Calculated properties

* CaAu2O4 [I41/a, tetragonal], Cl substituting for O (Cl_O): r²SCAN with HSE06 band edges transition level above valence band (+1/0) 2.50 eV, transition level below conduction band (+1/0) 0.85 eV, transition level above valence band (0/-1) 2.89 eV, transition level below conduction band (0/-1) 0.46 eV
* α-magnesium pyrovanadate, interstitial Mg (Mg_i): r²SCAN with HSE06 band edges (remark: further charges may be stable) transition level above valence band (+2/+1) 2.69 eV, transition level below conduction band (+2/+1) 2.09 eV, transition level above valence band (+1/0) 3.49 eV, transition level below conduction band (+1/0) 1.30 eV